DFT results

| Crystal | Functional | Shortest distance across the interface [Å] | Interface dipole [eV] |
|---|---|---|---|
| ZrH<sub>2</sub>(101) (I4/mmm)/SnF<sub>4</sub>(001) (I4/mmm) | r²SCAN+rVV10 | 2.09 | -3.23 |